First-principles data

compound  space group  method  monolayer electron affinity [eV]  monolayer thickness between outermost atomic centers [Å]  relaxation strain of the exfoliated layer [%]  interlayer distance in the bulk crystal [Å]  nearest atom-pair distance across the interlayer gap [Å]
trigonal Gd2SnAt2  No. 164  r2SCAN+rVV10  3.98  7.49  0.0  10.98  4.32
orthorhombic ZrNAt  No. 59  r2SCAN+rVV10  4.26  6.47  0.0  9.71  4.28